Compound; Space group; System; Theory; Result
AgCu3O2; R-3m; temperature: 600, bands: hse06, carriers: holes, doping: 19; AMSET without the carriers' screening of phonons (r²SCAN's bands fitted to HSE06's, with spin-orbit coupling); "μp at 600 K from AMSET 7 cm²/Vs; hole drift mobility along the second-best axis at T = 600 K from AMSET 9 cm²/Vs; fraction of hole scattering due to polar phonons in the pure crystal at 600 K 89 %; polar optical phonon scattering rate of holes in the pure crystal at 600 K 120.0 per ps; hole mobility at p = 10¹⁹ cm⁻³ and 600 K (AMSET) 6 cm²/Vs; AMSET electrical conductivity at 600 K for a hole concentration of 10¹⁹ cm⁻³ 9 S/cm"
Zr2N2Se; P63/mmc; -; AMSET without the carriers' screening of phonons (r²SCAN's bands fitted to HSE06's, with spin-orbit coupling); "μp at 600 K from AMSET 29 cm²/Vs; maximum p-type power factor at 600 K from AMSET 8.7 μW/(cm K²); AMSET-predicted Seebeck coefficient α at nh = 10¹⁹ cm⁻³ and T = 600 K 336 μV/K; dimensionless figure of merit at 600 K, optimized over hole concentration, for an assumed phonon thermal conductivity 0.40; hole drift mobility along the second-best axis at T = 600 K from AMSET 31 cm²/Vs; polar optical phonon scattering rate of holes in the pure crystal at 600 K 97.3 per ps"
ZrNF; P21/c; temperature: 600, carriers: holes, doping: 19; AMSET, without screening, in r²SCAN with spin-orbit coupling; "μp at 600 K from AMSET 6 cm²/Vs; AMSET-predicted Seebeck coefficient α at nh = 10¹⁹ cm⁻³ and T = 600 K 531 μV/K; maximum p-type power factor at 600 K from AMSET 14.7 μW/(cm K²)"
ordered MgSe0.5S0.5; P-4m2; -; AMSET without the carriers' screening of phonons (r²SCAN's bands fitted to HSE06's, with spin-orbit coupling); "μp at 600 K from AMSET 3 cm²/Vs; maximum p-type power factor at 600 K from AMSET 9.0 μW/(cm K²); AMSET-predicted Seebeck coefficient α at nh = 10¹⁹ cm⁻³ and T = 600 K 534 μV/K; dimensionless figure of merit at 600 K, optimized over hole concentration, for an assumed phonon thermal conductivity 0.41; hole drift mobility along the second-best axis at T = 600 K from AMSET 3 cm²/Vs; polar optical phonon scattering rate of holes in the pure crystal at 600 K 343.8 per ps"